Simulation summary

Crystal; Space group; Functional; Remark; Result
BaPbSO6; P312; PET-MAD-S 1.6 (machine-learned potential); -; "Voigt–Reuss–Hill shear modulus 38.32 GPa; Hill-averaged Young's modulus 101.9 GPa; C11 197.7 GPa; C12 114.2 GPa; C13 55.13 GPa; C33 115.8 GPa"
Na2PtS2; Immm; MACE-MPA-0+D3(BJ) (machine-learned potential); -; "Voigt–Reuss–Hill shear modulus 13.16 GPa; Hill-averaged Young's modulus 36.39 GPa; polycrystalline Poisson's ratio ν (Hill average) 0.383; aggregate compressional wave velocity VP 3.593 km/s; aggregate shear-wave velocity VS 1.563 km/s; Debye temperature derived from elastic moduli 197.6 K"
YScAlN3; C2/m; PBEsol; -; "Voigt–Reuss–Hill shear modulus 115.9 GPa; Hill-averaged Young's modulus 290.2 GPa; polycrystalline Poisson's ratio ν (Hill average) 0.252; aggregate compressional wave velocity VP 8.396 km/s; aggregate shear-wave velocity VS 4.836 km/s; Debye temperature derived from elastic moduli 711.8 K"
Ag2ScGaS4; I-42m; MACE-MPA-0 (machine-learned potential); -; "Voigt–Reuss–Hill shear modulus 12.80 GPa; Hill-averaged Young's modulus 35.62 GPa; C11 66.82 GPa; C12 56.80 GPa; C13 47.91 GPa; C33 58.93 GPa"
FeCo4ZnGa2; P4/mmm; r²SCAN; doubtful; "Voigt–Reuss–Hill shear modulus 81.57 GPa; Hill-averaged Young's modulus 210.6 GPa; C11 319.4 GPa; C12 47.25 GPa; C13 142.7 GPa; C33 207.2 GPa"
Cs3La2ScS6; Cm; HSE06; -; "Voigt–Reuss–Hill shear modulus 20.52 GPa; Hill-averaged Young's modulus 52.56 GPa; maximum phonon frequency at Γ (simulation cell) 261.8 cm^-1; alloy formation enthalpy from the R3m parent compounds CsScS2 and CsLaS2 22.27 meV atom⁻¹; polycrystalline Poisson's ratio ν (Hill average) 0.281; aggregate compressional wave velocity VP 4.027 km/s"
FePb4; P4/mcc; PET-OMat-S (machine-learned potential); -; "Voigt–Reuss–Hill shear modulus 12.71 GPa; Hill-averaged Young's modulus 33.15 GPa; C11 37.29 GPa; C12 13.70 GPa; C13 25.19 GPa; C33 76.75 GPa"
ZnIn2SnAs4; I-42m; SG4; -; "Voigt–Reuss–Hill shear modulus 27.64 GPa; Hill-averaged Young's modulus 71.73 GPa; C11 82.33 GPa; C12 46.99 GPa; C13 47.04 GPa; C33 84.35 GPa"
MgYScIn; F-43m; PET-OMAD-S (machine-learned potential); -; "Voigt–Reuss–Hill shear modulus 23.04 GPa; Hill-averaged Young's modulus 60.62 GPa; C11 62.09 GPa; C12 51.13 GPa; C44 53.37 GPa; polycrystalline Poisson's ratio ν (Hill average) 0.316"
Pt2NiAl4; R-3m; PET-OMat-S (machine-learned potential); -; "Voigt–Reuss–Hill shear modulus 68.18 GPa; Hill-averaged Young's modulus 177.1 GPa; C11 252.3 GPa; C12 107.5 GPa; C13 87.78 GPa; C33 249.0 GPa"
ordered Hg0.75Cd0.25S0.5Se0.5; Cmm2; Stillinger-Weber (force field); -; "Voigt–Reuss–Hill shear modulus 24.56 GPa; Hill-averaged Young's modulus 64.68 GPa; polycrystalline Poisson's ratio ν (Hill average) 0.317; aggregate compressional wave velocity VP 3.532 km/s; aggregate shear-wave velocity VS 1.830 km/s; Debye temperature derived from elastic moduli 204.6 K"
ordered MgS0.8Te0.2; I4/m; PET-OMAD-S (machine-learned potential); -; "Voigt–Reuss–Hill shear modulus 44.27 GPa; Hill-averaged Young's modulus 108.3 GPa; C11 127.0 GPa; C12 37.16 GPa; C13 33.40 GPa; C33 124.2 GPa"